Within r2SCAN, IrLa₂O₆Zn [R3̄, #148] is found to have a ∂Eg/∂p of -5.3 meV/GPa, a theoretical derivative of the band gap with respect to ln V of 0.90 eV, a theoretical aV (lowest direct gap) of 0.53 eV, a volume dependence of the magnetic moment, ∂ln m/∂ln V of 0.10 and a K of 171 GPa. CaN₂OW [Pmc2₁, #26] was studied in r2SCAN, where its ∂Eg/∂p equals -33.5 meV/GPa, its theoretical derivative of the band gap with respect to ln V equals 4.01 eV and its K equals 120 GPa. Within r2SCAN, MgO₆PtY₂ [R3, #146] is found to have a ∂Eg/∂p of 36.2 meV/GPa, a theoretical derivative of the band gap with respect to ln V of -4.00 eV, a theoretical aV (lowest direct gap) of -4.00 eV and a K of 111 GPa. AsScTe [Pnma, #62] was studied in r2SCAN, where its ∂Eg/∂p equals 2.8 meV/GPa, its theoretical derivative of the band gap with respect to ln V equals -0.20 eV, its theoretical aV (lowest direct gap) equals -0.89 eV and its K equals 72.9 GPa. C24H22Cu2I2N4 [P-1] was studied in r2SCAN+rVV10, where its ∂Eg/∂p equals -34.7 meV/GPa, its theoretical derivative of the band gap with respect to ln V equals 0.46 eV, its theoretical aV (lowest direct gap) equals 0.20 eV and its K equals 13.4 GPa. As₄Ba₂CaGa₂ [C2/m, #12] was studied in r2SCAN+rVV10, where its ∂Eg/∂p equals -1.5 meV/GPa, its theoretical derivative of the band gap with respect to ln V equals 0.07 eV, its theoretical aV (lowest direct gap) equals -0.55 eV and its K equals 46.0 GPa. HfOS [P2₁3, #198] was studied in r2SCAN, where its ∂Eg/∂p equals -8.0 meV/GPa, its theoretical derivative of the band gap with respect to ln V equals 1.21 eV, its theoretical aV (lowest direct gap) equals -0.15 eV and its K equals 151 GPa. Within r2SCAN, pyrochlore La2Hf2O7 [Fd-3m] is found to have a ∂Eg/∂p of 17.1 meV/GPa, a theoretical derivative of the band gap with respect to ln V of -3.00 eV, a theoretical aV (lowest direct gap) of -3.72 eV and a K of 176 GPa. Within r2SCAN+rVV10, C₆H₄N₃Cl [P1̄, #2] is found to have a ∂Eg/∂p of -40.3 meV/GPa, a theoretical derivative of the band gap with respect to ln V of 0.59 eV, a theoretical aV (lowest direct gap) of 0.50 eV and a K of 14.7 GPa. N₂S₃Y₄ [Pnnm, #58] was studied in r2SCAN, where its ∂Eg/∂p equals 2.1 meV/GPa, its theoretical derivative of the band gap with respect to ln V equals -0.13 eV, its theoretical aV (lowest direct gap) equals -0.39 eV and its K equals 65.0 GPa. F₈Ge₂Si [C2/m, #12] was studied in r2SCAN+rVV10, where its ∂Eg/∂p equals -20.2 meV/GPa, its theoretical derivative of the band gap with respect to ln V equals 0.41 eV, its theoretical aV (lowest direct gap) equals 0.20 eV and its K equals 20.4 GPa. Within r2SCAN+rVV10, C₁₇H₃₈N₄O₃ [P1, #1] is found to have a ∂Eg/∂p of 480 meV/GPa, a theoretical derivative of the band gap with respect to ln V of -3.59 eV, a theoretical aV (lowest direct gap) of -2.29 eV and a K of 7.5 GPa. C₄H₃BrN₂O [P2₁/c, #14] was studied in r2SCAN+rVV10, where its ∂Eg/∂p equals -50.6 meV/GPa, its theoretical derivative of the band gap with respect to ln V equals 0.78 eV, its theoretical aV (lowest direct gap) equals 0.78 eV and its K equals 15.4 GPa. Within r2SCAN, Al₂P₂Sr [P6₃/mmc, #194] is found to have a ∂Eg/∂p of -32.3 meV/GPa, a theoretical derivative of the band gap with respect to ln V of 2.23 eV and a K of 69.1 GPa. C3H4BN2Cl3 [P-1] was studied in r2SCAN+rVV10, where its ∂Eg/∂p equals -136 meV/GPa, its theoretical derivative of the band gap with respect to ln V equals 1.83 eV, its theoretical aV (lowest direct gap) equals 1.38 eV and its K equals 13.5 GPa. Within r2SCAN+rVV10, C₁₂H₈CoN₄O₂ [P2₁/c, #14] is found to have a ∂Eg/∂p of -41.0 meV/GPa, a theoretical derivative of the band gap with respect to ln V of 0.57 eV, a theoretical aV (lowest direct gap) of 0.57 eV, a volume dependence of the magnetic moment, ∂ln m/∂ln V of 0.09 and a K of 14.0 GPa. Within r2SCAN, AsBaBiO₆ [P312, #149] is found to have a ∂Eg/∂p of 45.1 meV/GPa, a theoretical derivative of the band gap with respect to ln V of -3.99 eV, a theoretical aV (lowest direct gap) of -3.95 eV and a K of 88.6 GPa. Within r2SCAN+rVV10, C6H18I4N2Pb [P21/c] is found to have a ∂Eg/∂p of -56.2 meV/GPa, a theoretical derivative of the band gap with respect to ln V of 0.80 eV, a theoretical aV (lowest direct gap) of 0.80 eV and a K of 14.3 GPa. Within r2SCAN+rVV10, MoO₃ [Cmcm, #63] is found to have a ∂Eg/∂p of -3.9 meV/GPa, a theoretical derivative of the band gap with respect to ln V of 0.15 eV, a theoretical aV (lowest direct gap) of -0.04 eV and a K of 37.3 GPa. Within r2SCAN+rVV10, Sn2H3CPO3Cl2 [P-1] is found to have a ∂Eg/∂p of -128 meV/GPa, a theoretical derivative of the band gap with respect to ln V of 2.15 eV, a theoretical aV (lowest direct gap) of 2.02 eV and a K of 16.8 GPa. Within r2SCAN, Ag₂F₈PdRu [P1̄, #2] is found to have a ∂Eg/∂p of -3.1 meV/GPa, a theoretical derivative of the band gap with respect to ln V of 0.10 eV, a theoretical aV (lowest direct gap) of 0.20 eV, a volume dependence of the magnetic moment, ∂ln m/∂ln V of 0.09 and a K of 32.1 GPa. FeMn₂O₆Sn [P1, #1] was studied in r2SCAN+U, where its ∂Eg/∂p equals -9.6 meV/GPa, its theoretical derivative of the band gap with respect to ln V equals 1.70 eV, its theoretical aV (lowest direct gap) equals 1.38 eV, its volume dependence of the magnetic moment, ∂ln m/∂ln V equals 0.20 and its K equals 177 GPa. Within r2SCAN, O₆RhSr₃Zn [R3̄c, #167] is found to have a ∂Eg/∂p of -11.2 meV/GPa, a theoretical derivative of the band gap with respect to ln V of 1.31 eV, a theoretical aV (lowest direct gap) of 0.95 eV, a volume dependence of the magnetic moment, ∂ln m/∂ln V of 0.14 and a K of 118 GPa. C₅H₄CuO₄ [P4₁2₁2, #92] was studied in r2SCAN+rVV10, where its ∂Eg/∂p equals -7.8 meV/GPa, its theoretical derivative of the band gap with respect to ln V equals 0.15 eV, its theoretical aV (lowest direct gap) equals 0.15 eV, its volume dependence of the magnetic moment, ∂ln m/∂ln V equals 0.02 and its K equals 18.9 GPa.